First-principles data

Calculations on a (101)-oriented ordered Hf$_{0.5}$Zr$_{0.5}$O$_2$ surface (I4$_1$md) (terminated by 2 O over 2 O and HfZr$_3$, from the bulk band edges) with DFT-r2SCAN yield a surface ionization energy of 7.51 eV.
With DFT-r2SCAN, we obtain for Ca2Pd2Au5In (P4/mbm) a unscreened plasma energy of free electrons of 4.76 eV, a least unscreened plasma energy over polarisations of 4.52 eV, a lowest plasmon of 10.28 eV, a plasmonic quality −ε1/ε2 at 633 nm of 0.98, a sunlight absorbed by an opaque piece of 31 % and a daylight through a 10 nm film of 38 %.
With DFT-r2SCAN, we obtain for Cu1 In3 La3 Rh2 (P-62m) a reflectance (450 nm) of 52 %, a reflectance (550 nm) of 55 %, a reflectance (633 nm) of 56 % and a reflectance (650 nm) of 57 %.
Calculations on CaLaZnSi3 (Fmmm) with DFT-r2SCAN yield a plasma frequency of 2.67 eV, a rms Fermi velocity of 4.20 ×10⁵ m/s, a resistivity times mean free path of 31.5 ×10⁻¹⁶ Ω m², a lowest plasma frequency of 2.48 eV, a highest plasma frequency of 2.88 eV and a resistivity times mean free path along best axis of 28.7 ×10⁻¹⁶ Ω m².
With r2SCAN+rVV10, we obtain for the (0001) surface of K2NbF6 (P-3m1) a surface semilocal ionisation energy of 3.25 eV and a surface semilocal electron affinity of 2.33 eV.
Calculations on Ac1 O3 Sc1 (R-3c) with r2SCANh (remark: without LO-TO splitting) yield a highest zone-center phonon of 709 cm⁻¹.
With r2SCAN+rVV10, we obtain for C$_5$H$_5$ON$_3$ (P-1) an electron density of states mass of 4.1 m_e, an effective density of conduction states at 300 K of 2.1e+20 per cm³, a distance to the next conduction band of 0.19 eV, a hole mass of 2.4 m_e, a hole density of states mass of 7.5 m_e and an effective density of valence states at 300 K of 5.1e+20 per cm³.
Calculations on F1 O3 V2 (Cmcm) (temperature: 300 K) with r2SCAN+U yield a frequency below which heat is carried in 100 nm grains (50%) of 132 cm-1 and a frequency below which heat is carried in 100 nm grains (90%) of 317 cm-1.
With DFT-r2SCAN, we obtain for Ca1 Ge2 Mn1 Rh1 (I-4m2) an electrons per atom (filled shells, Ge 4p) of 3.3 and a band centre from the Fermi level (filled shells, Ge 4p) of -3.12 eV.
Calculations on Cr4 Ru1 V5 (P4/mmm) with DFT-r2SCAN yield a plasma frequency of 4.94 eV, a rms Fermi velocity of 4.13 ×10⁵ m/s, a resistivity times mean free path of 9.48 ×10⁻¹⁶ Ω m², a lowest plasma frequency of 3.75 eV, a highest plasma frequency of 5.44 eV and a resistivity times mean free path along best axis of 7.86 ×10⁻¹⁶ Ω m².
Calculations on Ge2 Nb1 O8 Zr1 (Immm) (at a pressure of 5 GPa) with DFT-HSE06 yield a lowest optical phonon at the zone centre (negative if imaginary) of 142.3 cm⁻¹.
With DFT-PBEsol, we obtain for Cd3 S4 Se2 Zn3 (P3m1) a lowest optical phonon at the zone centre (negative if imaginary) of 27.49 cm⁻¹.
Calculations on Cu2 Hg1 S1 Si1 Te3 (Cm) with HSE06 with spin-orbit coupling where it matters, at 300 K yield a density-of-states mass of the electrons in HSE06 of 0.20 mₑ.
Calculations on Al1 As3 Sr3 (Cmce) with r2SCAN+rVV10 yield an electron effective mass of 0.59 electron masses.
With LAK, we obtain for CsBe4P3 (P4/mmm) a hole mass (harmonic mean over directions) of 0.345 m_e.
With r2SCAN+rVV10, we obtain for the (110) surface of Ba2PoMnO6 (Fm-3m) (5.8 Å film) (remark: not the ground state) a surface ionization energy of 4.76 eV.